Simulation summary

| crystal | space group | theory | result |
|---|---|---|---|
| monoclinic Ge4Si | C2/m | PBEsol | conventional cell volume 446.6 Å³; number of formula units Z 4 |
| orthorhombic Sn4CGe3 | Amm2 | PBEsol | conventional cell volume (Z = 2) 400.9 Å³ |